Crystal & Symmetry & System & Functional & Result \\
\hline
WS0.75Se1.25 & P63/mmc & random alloy & r²SCAN+rVV10 & mixing enthalpy 2.4 meV/atom; solid-solution interaction parameter W 0.015 eV per shared site; crystallographic density Dx 8.57 g/cm³; relative excess volume V^E/V_Vegard 0.6 % \\
Nb2Al0.5Ga0.5C & P63/mmc & random alloy & r²SCAN & mixing enthalpy 3.5 meV/atom; solid-solution interaction parameter W 0.056 eV per shared site; crystallographic density Dx 7.05 g/cm³; relative excess volume V^E/V_Vegard 0.0 % \\
MoS1.744O0.256 & R3m & random alloy & r²SCAN+rVV10 & mixing enthalpy 27.4 meV/atom; solid-solution interaction parameter W 0.367 eV per shared site; crystallographic density Dx 4.94 g/cm³; relative excess volume V^E/V_Vegard 2.7 % \\
Ba5Nb3TaO15 & P-3m1 & random solid solution & r²SCAN & mixing enthalpy -0.3 meV/atom; solid-solution interaction parameter W -0.009 eV per shared site; crystallographic density Dx 6.66 g/cm³; relative excess volume V^E/V_Vegard 0.0 % \\
GexSr1−xTe (x = 0.257) & Fm-3m & random solid solution & r²SCAN+rVV10 & mixing enthalpy 60.9 meV/atom; solid-solution interaction parameter W 0.638 eV per shared site; crystallographic density Dx 5.00 g/cm³; relative excess volume V^E/V_Vegard 3.1 % \\
NbxV1−xSi2 (x = 0.722) & P6222 & random solid solution & r²SCAN & mixing enthalpy 20.4 meV/atom; solid-solution interaction parameter W 0.305 eV per shared site; net spin magnetic moment per atom 0.00 μB per atom; crystallographic density Dx 5.42 g/cm³; relative excess volume V^E/V_Vegard 0.5 % \\
ZnxNi1−xO (x = 0.625) & P63mc & random solid solution & r²SCAN & mixing enthalpy 104.7 meV/atom; solid-solution interaction parameter W 0.894 eV per shared site; crystallographic density Dx 5.67 g/cm³; relative excess volume V^E/V_Vegard 7.3 % \\
Sb1.75Bi0.25Se3 & Pnma & random alloy & r²SCAN+rVV10 & mixing enthalpy 0.4 meV/atom; solid-solution interaction parameter W 0.010 eV per shared site; crystallographic density Dx 5.98 g/cm³; relative excess volume V^E/V_Vegard 0.1 % \\
Ca(VxCr1−x)2O4 (x = 0.25) & P21/c & random solid solution & r²SCAN+U & mixing enthalpy 1.4 meV/atom; solid-solution interaction parameter W 0.026 eV per shared site; crystallographic density Dx 4.76 g/cm³; relative excess volume V^E/V_Vegard 0.0 % \\
MgTixGe1−xO3 (x = 0.875) & R-3 & random solid solution & r²SCAN & mixing enthalpy 5.9 meV/atom; solid-solution interaction parameter W 0.270 eV per shared site; crystallographic density Dx 4.03 g/cm³; relative excess volume V^E/V_Vegard 0.0 % \\
SnxHf1−xSe2 (x = 0.37) & P-3m1 & random solid solution & r²SCAN+rVV10 & mixing enthalpy 39.4 meV/atom; solid-solution interaction parameter W 0.507 eV per shared site; crystallographic density Dx 6.72 g/cm³; relative excess volume V^E/V_Vegard 1.1 % \\
(YxSc1−x)2Si2O7 (x = 0.25) & C2/m & random solid solution & r²SCAN & mixing enthalpy 5.6 meV/atom; solid-solution interaction parameter W 0.164 eV per shared site; crystallographic density Dx 3.57 g/cm³; relative excess volume V^E/V_Vegard -0.3 % \\
Ag0.492Rh0.508 & Fm-3m & random alloy & r²SCAN & mixing enthalpy 231.8 meV/atom; solid-solution interaction parameter W 0.927 eV per shared site; crystallographic density Dx 11.37 g/cm³; relative excess volume V^E/V_Vegard -0.2 % \\
(AlxSc1−x)2O3 (x = 0.875) & R-3c & random solid solution & r²SCAN & mixing enthalpy 40.2 meV/atom; solid-solution interaction parameter W 0.919 eV per shared site; crystallographic density Dx 3.98 g/cm³; relative excess volume V^E/V_Vegard 0.3 % \\
In0.733Ca0.267Te & Fm-3m & random alloy & r²SCAN+rVV10 & mixing enthalpy 52.3 meV/atom; solid-solution interaction parameter W 0.535 eV per shared site; crystallographic density Dx 6.05 g/cm³; relative excess volume V^E/V_Vegard 1.0 % \\
MgTa0.5Bi1.5O6 & P42/mnm & random alloy & r²SCAN & mixing enthalpy 12.3 meV/atom; solid-solution interaction parameter W 0.295 eV per shared site; crystallographic density Dx 7.81 g/cm³; relative excess volume V^E/V_Vegard 0.1 % \\
Ni0.7Mg0.3Au2F8 & P21/c & random alloy & r²SCAN+U & mixing enthalpy 0.1 meV/atom; solid-solution interaction parameter W 0.003 eV per shared site; crystallographic density Dx 6.48 g/cm³; relative excess volume V^E/V_Vegard 0.0 % \\
Zr5Ge2.25Ga0.75 & P63/mcm & random solid solution & r²SCAN & mixing enthalpy -9.8 meV/atom; solid-solution interaction parameter W -0.139 eV per shared site; net spin magnetic moment per atom 0.00 μB per atom; crystallographic density Dx 6.98 g/cm³; relative excess volume V^E/V_Vegard -0.1 % \\
W2.5Ta2.5Si3 & I4/mcm & random solid solution & r²SCAN & mixing enthalpy -15.3 meV/atom; solid-solution interaction parameter W -0.098 eV per shared site; crystallographic density Dx 13.79 g/cm³; relative excess volume V^E/V_Vegard -0.2 % \\
ZnxFe1−xV2O4 (x = 0.25) & I41/a & random solid solution & r²SCAN+U & mixing enthalpy 2.1 meV/atom; solid-solution interaction parameter W 0.078 eV per shared site; net spin magnetic moment per atom 0.14 μB per atom; crystallographic density Dx 4.92 g/cm³; relative excess volume V^E/V_Vegard 0.1 % \\
LuNixMn1−xO3 (x = 0.75) & Pnma & random solid solution & r²SCAN+U & mixing enthalpy -35.1 meV/atom; solid-solution interaction parameter W -0.937 eV per shared site; net spin magnetic moment per atom 0.35 μB per atom; crystallographic density Dx 8.95 g/cm³; relative excess volume V^E/V_Vegard -0.4 % \\
YTixV1−xO3 (x = 0.625) & Pnma & random solid solution & r²SCAN+U & mixing enthalpy -5.1 meV/atom; solid-solution interaction parameter W -0.109 eV per shared site; net spin magnetic moment per atom 0.27 μB per atom; crystallographic density Dx 5.36 g/cm³; relative excess volume V^E/V_Vegard 0.3 % \\
LuVxAs1−xO4 (x = 0.25) & I41/amd & random solid solution & r²SCAN & mixing enthalpy -0.3 meV/atom; solid-solution interaction parameter W -0.011 eV per shared site; crystallographic density Dx 6.75 g/cm³; relative excess volume V^E/V_Vegard 0.0 % \\
BeS0.492Se0.508 & F-43m & random alloy & r²SCAN & mixing enthalpy 13.4 meV/atom; solid-solution interaction parameter W 0.107 eV per shared site; crystallographic density Dx 3.41 g/cm³; relative excess volume V^E/V_Vegard 0.0 % \\
Ni2Si0.625Ge0.375O4 & Fd-3m & random alloy & r²SCAN+U & mixing enthalpy 1.9 meV/atom; solid-solution interaction parameter W 0.058 eV per shared site; net spin magnetic moment per atom 0.00 μB per atom; crystallographic density Dx 5.60 g/cm³; relative excess volume V^E/V_Vegard 0.0 % \\
TiVGaC & P63/mmc & random solid solution & r²SCAN & mixing enthalpy -0.6 meV/atom; solid-solution interaction parameter W -0.005 eV per shared site; crystallographic density Dx 5.95 g/cm³; relative excess volume V^E/V_Vegard -0.6 % \\
VxMn1−xO2 (x = 0.75) & Pnma & random solid solution & r²SCAN+U & mixing enthalpy -13.8 meV/atom; solid-solution interaction parameter W -0.220 eV per shared site; net spin magnetic moment per atom 0.50 μB per atom; crystallographic density Dx 4.36 g/cm³; relative excess volume V^E/V_Vegard 1.4 % \\
(AlxSc1−x)2O3 (x = 0.625) & R-3c & random solid solution & r²SCAN & mixing enthalpy 73.5 meV/atom; solid-solution interaction parameter W 0.784 eV per shared site; crystallographic density Dx 3.97 g/cm³; relative excess volume V^E/V_Vegard 0.6 % \\
CdxMg1−xGeAs2 (x = 0.375) & I-42d & random solid solution & r²SCAN+rVV10 & mixing enthalpy -0.3 meV/atom; solid-solution interaction parameter W -0.005 eV per shared site; crystallographic density Dx 4.72 g/cm³; relative excess volume V^E/V_Vegard 0.0 % \\
TixIr1−xO2 (x = 0.938) & Pbca & random solid solution & r²SCAN & mixing enthalpy 13.5 meV/atom; solid-solution interaction parameter W 0.690 eV per shared site; crystallographic density Dx 4.57 g/cm³; relative excess volume V^E/V_Vegard 0.1 % \\
ScxHf1−xRu (x = 0.5) & Pm-3m & random solid solution & r²SCAN & mixing enthalpy -48.7 meV/atom; solid-solution interaction parameter W -0.390 eV per shared site; crystallographic density Dx 10.68 g/cm³; relative excess volume V^E/V_Vegard -0.2 % \\
GeS0.896Se0.104 & Pnma & random alloy & r²SCAN+rVV10 & mixing enthalpy 2.0 meV/atom; solid-solution interaction parameter W 0.042 eV per shared site; crystallographic density Dx 4.25 g/cm³; relative excess volume V^E/V_Vegard 0.4 % \\